GAM gives Pt4NiHg (No. 123) a volume of the conventional unit cell of 95.87 Å³ and a number of atoms in the cell of 6. PET-OMat-S (machine-learned potential) gives scheelite LaNbO4 a volume of the conventional unit cell (24 atoms) of 348.3 Å³. PBE+D3(BJ) gives MgZn3O4 (No. 8) a volume of the conventional unit cell of 388.5 Å³, a number of formula units Z of 4 and a volume per atom of 12.14 Å³. PBE+D3(BJ) gives Ga3AlN4 (No. 8) a volume of the conventional unit cell of 181.6 Å³, a number of formula units Z of 2 and a volume per atom of 11.35 Å³. DFT-LDA gives NbMoS4 (No. 187) a volume of the conventional unit cell of 105.6 Å³ and a number of atoms in the cell of 6. r²SCAN predicts that B7AlN4P4 (No. 156) has a volume of the conventional unit cell of 151.0 Å³ and a number of formula units Z of 1. GGA-PBEsol gives CsRbPdIBr5 (No. 44) a volume of the conventional unit cell of 593.3 Å³ and a number of formula units Z of 2. optB88-vdW predicts that La2Ag4TlCd (No. 123) has a volume of the conventional unit cell of 189.5 Å³ and a number of atoms in the cell of 8. r²SCAN predicts that Ti6Co5Ir (Immm) has a volume of the conventional unit cell (Z = 2) of 327.7 Å³. r²SCAN gives rock-salt ScSe a volume of the conventional unit cell (8 atoms) of 162.8 Å³. GGA-PBEsol gives Pb2ZnWO6 (I4/m) a volume of the conventional unit cell (Z = 2) of 252.5 Å³. r²SCAN predicts that Mg5HgSSe5 (No. 146) has a volume of the conventional unit cell (hexagonal axes) of 938.5 Å³ and a number of atoms in the cell of 36.